Calculated properties

Mg2CoIrGe2 [Ibam, orthorhombic] by r2SCAN → Co 3d partial density of states at the Fermi level per eV per Co atom 0.78, Ir 5d partial density of states at the Fermi level per eV per Ir atom 0.36, Ge 4s partial density of states at the Fermi level per eV per Ge atom 0.047, Ge 4p partial density of states at the Fermi level per eV per Ge atom 0.42
SrLa3MgAlO8 [Amm2, orthorhombic] by r2SCAN (remark: signs depend on the cell's orientation) → piezoelectric matrix element d15 (strain-charge form) 1.5 pC/N, piezoelectric matrix element d24 (strain-charge form) 5.1 pC/N, piezoelectric matrix element d31 (strain-charge form) 0.1 pC/N, piezoelectric matrix element d32 (strain-charge form) 2.5 pC/N, piezoelectric matrix element d33 (strain-charge form) -1.5 pC/N
BaCuP2 [Cmcm, orthorhombic] by r2SCAN → mean Bader basin volume V_Bader of Ba 24.2 Å³, mean Bader basin volume V_Bader of Cu 13.4 Å³, mean Bader basin volume V_Bader of P 22.2 Å³
Pd7SnTe2 [I4/mmm] by r2SCAN → Sn-site Vzz -3.20 ×10²¹ V/m², tin electric field gradient (EFG) asymmetry parameter 0.00, Te-site Vzz 4.49 ×10²¹ V/m², tellurium electric field gradient (EFG) asymmetry parameter 0.00
Ba2Cu5Ga4 [Fmmm, orthorhombic] by r2SCAN → Ba-site Vzz 10.5 ×10²¹ V/m², barium electric field gradient (EFG) asymmetry parameter 0.99, magnitude of the Ba quadrupole coupling constant 60.1 MHz, highest pure quadrupole resonance frequency of barium 34.6 MHz, Ga-site Vzz -6.11 ×10²¹ V/m², gallium electric field gradient (EFG) asymmetry parameter 0.29
Fr2AuAs [Cmcm, orthorhombic] by r²SCAN+rVV10 → E_above_hull 0.0 meV atom⁻¹, volumetric mass density 7.98 g/cm³, ΔHf (incl. SOC) -0.562 eV per atom
TiMnCo2Rh2Al2 [P-4m2, tetragonal] by r²SCAN with spin–orbit coupling → μ_orb of Ti (spins ∥ c) -0.006 μ_B, μ_orb of Rh (spins ∥ c) -0.004 μ_B, orbital moment of Ti for a-axis magnetisation -0.008 μ_B
CoPt3O6 [Cmmm, orthorhombic], at 2 GPa by PBEsol (remark: not the ground state) → lowest zone-center optical phonon frequency (negative if imaginary) 112.2 cm⁻¹
Ca2Ge7O16 [P-4b2, tetragonal] by r2SCAN → n (E ⊥ c) 1.817, index of refraction for c-polarized light 1.815
SmVO4 [I41/amd, tetragonal] by r2SCAN → mean phonon frequency ⟨ω⟩ for Sm atoms 140 cm⁻¹, mean phonon frequency ⟨ω⟩ for V atoms 431 cm⁻¹, mean phonon frequency ⟨ω⟩ for O atoms 429 cm⁻¹
thortveitite-type In2Si2O7 by r2SCAN → frequency of the strongest IR mode 911 cm⁻¹, intensity of the strongest IR band 2039 km/mol, sum of infrared (IR) band intensities 8504 km/mol, highest infrared-active longitudinal optical mode frequency 1214 cm⁻¹
C12H6Li2O4 [P21/c, monoclinic], missing H atom, site 4e at 0.5 0.05 0.17 by HSE06 → (0/1+) charge transition level above the VBM 0.65 eV, (0/1+) charge transition level below the CBM 2.62 eV, (1-/0) charge transition level above the VBM 2.85 eV, (1-/0) charge transition level below the CBM 0.41 eV
ordered In0.5Ga0.5Sb0.75As0.25 [Pm, monoclinic] by PBEsol → formation energy per atom -0.11 eV per atom
SrPdP2O7 [Imma, orthorhombic], mobile holes (h⁺) by r²SCAN with spin–orbit coupling (remark: The undoped crystal's own electrons and holes change the coefficient by 10 μV/K or more up to 10¹⁹ per cm³ at 900 K, and the second set's often at heavier doping and lower temperature too. Those values hang on the gap, and on giving electrons and holes the same relaxation time. r2SCAN usually makes a gap too narrow. HSE06 gives these bands a gap of 2.55 eV) → peak τ-scaled power factor σS²/τ at 300 K 24 ×10¹⁰ W/(m K² s), peak τ-scaled power factor σS²/τ at 600 K 33 ×10¹⁰ W/(m K² s), peak τ-scaled power factor σS²/τ at 900 K 39 ×10¹⁰ W/(m K² s)
BaAlGeF [P4/nmm, tetragonal] by r2SCAN → cell volume per atom 22.0 Å^3/atom
Y2WMoC3 [Cm, monoclinic] by r2SCAN → cell volume per atom 14.9 Å^3/atom
Y3MnS6 [Cmc21] by r2SCAN → conduction-band density-of-states effective mass 7.1 m0, effective conduction band density of states (300 K) 4.7e+20 cm⁻³, energy distance to the next-lowest conduction band with the same spin orientation 0.00 eV, mh* 8.8 m0, hole density-of-states effective mass 9.1 m0, effective density of states in the valence band at 300 K 6.9e+20 cm⁻³
KBiMn2Cl8 [P-1, triclinic] by r²SCAN+U+rVV10 → NN Mn–Cl separation 2.44 angstrom, NN Bi–Cl separation 2.70 angstrom, NN K–Cl separation 2.97 angstrom
Ba2Co5P4 [C2/m] by r2SCAN → Ba-site Vzz 6.87 ×10²¹ V/m², barium electric field gradient (EFG) asymmetry parameter 0.90, magnitude of the Ba quadrupole coupling constant 39.2 MHz, highest pure quadrupole resonance frequency of barium 22.1 MHz
In7Sn3Bi2 [P2/m, monoclinic] by r2SCAN → unscreened plasma energy of the conduction electrons 6.99 eV, smallest principal Drude plasma energy ħω_p 6.79 eV, energy of the lowest-lying plasmon 11.98 eV, plasmonic quality factor −ε1/ε2 at 633 nm 1.5, opaque-surface solar absorptance α_sol 15 %, visible light transmittance of a 10 nm film 14 %
Al2(CN2)3 [R-3c, rhombohedral], missing Al atom by r²SCAN with HSE06 band edges → (3-/2-) charge transition level above the VBM 2.55 eV, (3-/2-) charge transition level below the CBM 1.62 eV
AgBi(SeO4)2 [I-4, tetragonal] by r2SCAN → NN Se–O separation 1.66 angstrom, NN Bi–O separation 2.46 angstrom, NN Ag–O separation 2.51 angstrom
CuAlSeS [I212121, orthorhombic], at 600 K by r2SCAN → median MFP of heat-carrying phonons 60 nm, median group velocity of heat-carrying phonons 2.6 km/s, median relaxation time τ of the heat carriers 21 ps
ordered In0.6Al0.4P [R3m, rhombohedral] by r²SCAN+D3(BJ)-ATM → harmonic mean of the directional hole effective masses 0.280 m0
Cd2Sn2Sb3P [C2] by r²SCAN+rVV10 → 4d-projected electron count per Cd site in the occupied bands 10, occupied Cd 4d band centre relative to the VBM -8.81 eV, 5s-projected electron count per Sn site in the occupied bands 1.4, occupied Sn 5s band centre relative to the VBM -8.11 eV, 5p-projected electron count per Sn site in the occupied bands 2.3, 5s-projected electron count per Sb site in the occupied bands 1.7
SnVO4 [I41md, tetragonal] by r²SCAN+U → maximum magnetic moment on an individual atom 0.84 μ_B, spontaneous magnetization 0.00 T, min(E_non-FM) − EFM -1 meV per magnetic atom
Ho2GeI2 [R-3m, rhombohedral] by r²SCAN+rVV10 → 5d-projected electron count per Ho site in the occupied bands 1.9, 4s-projected electron count per Ge site in the occupied bands 1.3, occupied Ge 4s band centre relative to the VBM -7.71 eV, 4p-projected electron count per Ge site in the occupied bands 3.3, occupied Ge 4p band centre relative to the VBM -1.22 eV, 5p-projected electron count per I site in the occupied bands 5.2
FeCo2Zn [Fm-3m, cubic] by PBEsol (remark: without LO-TO splitting) → highest Γ-point phonon frequency 275 cm⁻¹
Nb3TiC2N2 [P3m1, trigonal] by MS-B86bl → 589 nm reflectivity 42.94 %, index of refraction n for 589 nm light 3.698, extinction coefficient k at 589 nm 1.963, index of refraction n for 193 nm light 2.299, extinction coefficient k at 193 nm 2.184
Cu5Si2S7 [C2, monoclinic] by r2SCAN → DOS at the Fermi level 0.52 per eV per atom
ReMoPAs3 [Cm, monoclinic] by HSE06 → cell volume per atom 15.8 Å^3/atom
ordered Ga0.5Al0.5As [P3m1, trigonal], +0.5% biaxial strain in the (0001) plane by r²SCAN0 → theoretical band-gap energy 2.40 eV